With r2SCAN, we obtain for Sc4Ru3In intermetallic (space group P4/mmm) a net magnetic moment of 0.00 μB per formula unit.
With TM, we obtain for MnCo2Pt9 intermetallic (space group P4/mmm) a net magnetic moment of 9.84 μB/formula unit.
Calculations on Th3P4-type Ti3N4 (space group I-43d) with HSE06 yield a total spin moment of 0.00 μB/formula unit.
With r2SCAN, we obtain for CsIrGe (cesium iridium germanide) (space group Cmcm) a total spin moment of 0.00 μB per formula unit.
Calculations on B2 TiCu (space group Pm-3m) with RPBE (remark: doubtful) yield a magnetic moment per formula unit of 0.89 μB.
Calculations on BaCuN (barium copper nitride) (space group P4_2/mmc) with r2SCAN+rVV10 yield a total magnetic moment of 0.00 μB per formula unit.
Calculations on Cd2PCl2 (space group P2_1/c) with r2SCAN+rVV10 yield a magnetic moment per formula unit of 0.00 μB.
With PBEsol, we obtain for BaYb2NiO5 (barium ytterbium nickel oxide) (space group Immm) (remark: 4f moments left out; other calculations of this phase find no net moment) a total magnetic moment of 1.12 μB per formula unit.
With r2SCAN+U, we obtain for La16Ni8O33 (lanthanum nickel oxide) (space group P-4) (remark: the magnetic order is undecided) a net moment of 0.00 μB/formula unit.
Calculations on Zr6CO2 (space group P-31m) with r2SCAN yield a total magnetization per formula unit of 0.00 μB.
Calculations on LiSmMo2O8 (lithium samarium molybdenum oxide) (space group P2/c) with HSE06 (remark: 4f moments left out) yield a magnetic moment of 0.00 μB per formula unit.
Calculations on Rb2CaHgF6 (space group R3) with r2SCAN yield a total spin moment of 0.00 μB per formula unit.
Calculations on Zr3O5Se (space group Pmmn) with r2SCAN+rVV10 yield a magnetic moment of 0.00 μB/formula unit.
With r2SCAN, we obtain for RbPbY4Te4 (rubidium lead yttrium telluride) (space group R-3m) a net magnetic moment of 0.00 μB per formula unit.
Calculations on HfNbTi2O8 (hafnium niobium titanium oxide) (space group P422) with PBEsol (remark: another spin order may be lower) yield a total magnetization per formula unit of 1.00 μB.
Calculations on ScTi3N4 (scandium titanium nitride) (space group R-3m) with r2SCAN yield a magnetic moment of 0.00 μB per formula unit.